Calculated properties

Task: estimate the r2SCAN result for trigonal Ag<sub>7</sub>Au<sub>2</sub> [P-31m, trigonal].
Answer: ε<sub>2</sub>^inter(3 eV) 2.2 and ε<sub>2</sub>^inter(5 eV) 4.4

Task: estimate the r2SCAN result for Sr3Pd4In4 [I-43m].
Answer: ε<sub>2</sub>^inter(0.5 eV) 93, ε<sub>2</sub>^inter(0.75 eV) 89, ε<sub>2</sub>^inter(1 eV) 42, ε<sub>2</sub>^inter(1.25 eV) 30, ε<sub>2</sub>^inter(1.5 eV) 13 and ε<sub>2</sub>^inter(2 eV) 6.8

Task: estimate the r2SCAN result for Pd3CuZn4 [P4/mmm].
Answer: ε<sub>2</sub>^inter(0.5 eV) 65, ε<sub>2</sub>^inter(0.75 eV) 51, ε<sub>2</sub>^inter(1 eV) 26, ε<sub>2</sub>^inter(1.25 eV) 18, ε<sub>2</sub>^inter(1.5 eV) 12 and ε<sub>2</sub>^inter(2 eV) 7.3

Q: What does r2SCAN give for orthorhombic B<sub>2</sub>IrMo<sub>2</sub> [Pnnm, orthorhombic]?
A: The ε<sub>2</sub>^inter(3 eV) is 18 and the ε<sub>2</sub>^inter(5 eV) is 14.

Q: What does r2SCAN give for monoclinic Bi<sub>3</sub>Ni<sub>2</sub>Te [C2/m, monoclinic]?
A: The ε<sub>2</sub>^inter(3 eV) is 17 and the ε<sub>2</sub>^inter(5 eV) is 7.4.

Task: estimate the r2SCAN result for MgCu2Zn [P4/mmm].
Answer: ε<sub>2</sub>^inter(3 eV) 11 and ε<sub>2</sub>^inter(5 eV) 3.7

Task: estimate the r2SCAN result for hexagonal Mg<sub>3</sub>PdY<sub>3</sub>Zn<sub>2</sub> [P-62m, hexagonal].
Answer: ε<sub>2</sub>^inter(3 eV) 7.7 and ε<sub>2</sub>^inter(5 eV) 7.0

Task: estimate the r2SCAN result for monoclinic CaIrZn<sub>11</sub> [C2/m, monoclinic].
Answer: ε<sub>2</sub>^inter(0.5 eV) 108, ε<sub>2</sub>^inter(0.75 eV) 65, ε<sub>2</sub>^inter(1 eV) 56, ε<sub>2</sub>^inter(1.25 eV) 42, ε<sub>2</sub>^inter(1.5 eV) 31 and ε<sub>2</sub>^inter(2 eV) 19

Task: estimate the r2SCAN result for In3Ga2Sn2 [C2/m].
Answer: ε<sub>2</sub>^inter(0.5 eV) 138, ε<sub>2</sub>^inter(0.75 eV) 87, ε<sub>2</sub>^inter(1 eV) 73, ε<sub>2</sub>^inter(1.25 eV) 70, ε<sub>2</sub>^inter(1.5 eV) 58 and ε<sub>2</sub>^inter(2 eV) 27

Q: What does r2SCAN give for tetragonal Ga<sub>2</sub>NiPtSr [P4/nmm, tetragonal]?
A: The ε<sub>2</sub>^inter(3 eV) is 6.5 and the ε<sub>2</sub>^inter(5 eV) is 5.3.

Q: What does r2SCAN+rVV10 give for La4P2Cl3 [P-3m1]?
A: The ε<sub>2</sub>^inter(3 eV) is 3.8 and the ε<sub>2</sub>^inter(5 eV) is 3.8.

Task: estimate the r2SCAN result for Ga7Al [Fm-3m].
Answer: ε<sub>2</sub>^inter(0.5 eV) 158, ε<sub>2</sub>^inter(0.75 eV) 108, ε<sub>2</sub>^inter(1 eV) 73, ε<sub>2</sub>^inter(1.25 eV) 66, ε<sub>2</sub>^inter(1.5 eV) 31 and ε<sub>2</sub>^inter(2 eV) 13

Q: What does r2SCAN+rVV10 give for orthorhombic CLa<sub>2</sub> [Cmce, orthorhombic]?
A: The ε<sub>2</sub>^inter(0.5 eV) is 46, the ε<sub>2</sub>^inter(0.75 eV) is 30, the ε<sub>2</sub>^inter(1 eV) is 14, the ε<sub>2</sub>^inter(1.25 eV) is 8.8, the ε<sub>2</sub>^inter(1.5 eV) is 8.4 and the ε<sub>2</sub>^inter(2 eV) is 16.

Task: estimate the r2SCAN result for tetragonal AuCa<sub>3</sub>Sn<sub>2</sub> [P4/mmm, tetragonal].
Answer: ε<sub>2</sub>^inter(0.5 eV) 44, ε<sub>2</sub>^inter(0.75 eV) 29, ε<sub>2</sub>^inter(1 eV) 27, ε<sub>2</sub>^inter(1.25 eV) 18, ε<sub>2</sub>^inter(1.5 eV) 13 and ε<sub>2</sub>^inter(2 eV) 10

Task: estimate the r2SCAN result for tetragonal BaCu<sub>2</sub>Sn<sub>2</sub> [I4/mmm, tetragonal].
Answer: ε<sub>2</sub>^inter(0.5 eV) 20, ε<sub>2</sub>^inter(0.75 eV) 15, ε<sub>2</sub>^inter(1 eV) 11, ε<sub>2</sub>^inter(1.25 eV) 9.1, ε<sub>2</sub>^inter(1.5 eV) 10 and ε<sub>2</sub>^inter(2 eV) 15

Task: estimate the r2SCAN result for TiCu3Zn [Cmcm].
Answer: ε<sub>2</sub>^inter(0.5 eV) 43, ε<sub>2</sub>^inter(0.75 eV) 41, ε<sub>2</sub>^inter(1 eV) 40, ε<sub>2</sub>^inter(1.25 eV) 31, ε<sub>2</sub>^inter(1.5 eV) 22 and ε<sub>2</sub>^inter(2 eV) 17

Q: What does r2SCAN give for Rh3SnB [P4/mbm]?
A: The ε<sub>2</sub>^inter(3 eV) is 11 and the ε<sub>2</sub>^inter(5 eV) is 11.

Task: estimate the r2SCAN result for monoclinic CrNb<sub>2</sub>Se<sub>4</sub> [C2/m, monoclinic].
Answer: ε<sub>2</sub>^inter(3 eV) 11 and ε<sub>2</sub>^inter(5 eV) 11

Task: estimate the r2SCAN result for AgGa2 [I4/mcm].
Answer: ε<sub>2</sub>^inter(3 eV) 8.7 and ε<sub>2</sub>^inter(5 eV) 3.2

Task: estimate the r2SCAN result for tetragonal Co<sub>2</sub>HfSc [P4/mmm, tetragonal].
Answer: ε<sub>2</sub>^inter(3 eV) 19 and ε<sub>2</sub>^inter(5 eV) 12

Task: estimate the r2SCAN result for half-Heusler CuMgSb [F-43m, cubic].
Answer: ε<sub>2</sub>^inter(3 eV) 31 and ε<sub>2</sub>^inter(5 eV) 7.4

Task: estimate the r2SCAN result for Ag3Zn2 [C2/m].
Answer: ε<sub>2</sub>^inter(3 eV) 7.6 and ε<sub>2</sub>^inter(5 eV) 3.4

Q: What does r2SCAN give for orthorhombic Cu<sub>5</sub>Si (pentacopper silicide) [Amm2, orthorhombic]?
A: The ε<sub>2</sub>^inter(3 eV) is 8.8 and the ε<sub>2</sub>^inter(5 eV) is 6.5.

Task: estimate the r2SCAN result for tetragonal AgSrY<sub>2</sub> [P4mm, tetragonal].
Answer: ε<sub>2</sub>^inter(0.5 eV) 31, ε<sub>2</sub>^inter(0.75 eV) 38, ε<sub>2</sub>^inter(1 eV) 29, ε<sub>2</sub>^inter(1.25 eV) 23, ε<sub>2</sub>^inter(1.5 eV) 18 and ε<sub>2</sub>^inter(2 eV) 15